Simulation summary

Within r2SCAN meta-GGA, LiBaZr₂F₁₁ in #12 is found to have a unit cell volume (Z = 2) of 475.2 Å³.

AgCu₂Sn₂ in #187 was studied in MS0, where its unit cell volume (Z = 1) equals 94.12 Å³.

Within PBE+U, Na₂CoNiF₆ in #5 is found to have a unit cell volume (20 atoms) of 263.2 Å³.

FeSc₂RuTe₆ in #6 was studied in r2SCAN+rVV10, where its unit cell volume (80 atoms) equals 2056 Å³ and its volume per atom equals 25.70 Å³.

Within r2SCAN+rVV10, LiCuHg2Br6 in P1 is found to have a unit cell volume of 262.9 Å³ and a number of formula units Z of 1.

Within r2SCAN meta-GGA, BaIn₄Bi₂ in #136 is found to have a unit cell volume of 457.7 Å³ and a number of atoms in the cell of 14.

Within DFT (PBEsol), Ru₃Ir₂Cu₂ in #166 is found to have a unit cell volume (hexagonal axes, Z = 3) of 276.7 Å³ and a volume per atom of 13.18 Å³.

Na(ClO₄)Ne₄ in #216 was studied in PBE0, where its unit cell volume equals 660.8 Å³ and its number of atoms in the cell equals 40.

Y₆VO₁₂ in #148 was studied in r2SCAN meta-GGA, where its unit cell volume (hexagonal axes) equals 748.4 Å³ and its number of atoms in the cell equals 57.

Na₂AuPO₄ in #121 was studied in r2SCAN meta-GGA, where its unit cell volume equals 219.4 Å³ and its number of atoms in the cell equals 16.

Within DFT-LDA, Co2Ni2AsP3 in Pmm2 is found to have a unit cell volume of 95.97 Å³ and a number of atoms in the cell of 8.

La₆Sn₂AsTe₃ in #12 was studied in r2SCAN+rVV10, where its unit cell volume equals 812.4 Å³ and its number of atoms in the cell equals 24.

AlGeO3 in P-31m was studied in r2SCAN meta-GGA, where its unit cell volume equals 116.5 Å³, its number of formula units Z equals 2 and its volume per atom equals 11.65 Å³.

PtV₂S₆ in #12 was studied in rVV10, where its unit cell volume (18 atoms) equals 327.0 Å³.

CaMgScWO₆ in #8 was studied in HSE06 hybrid DFT, where its unit cell volume equals 230.7 Å³, its number of formula units Z equals 2 and its volume per atom equals 11.53 Å³.

Within r2SCAN meta-GGA, PdGe₃ in #59 is found to have a unit cell volume of 140.0 Å³, a number of formula units Z of 2 and a volume per atom of 17.50 Å³.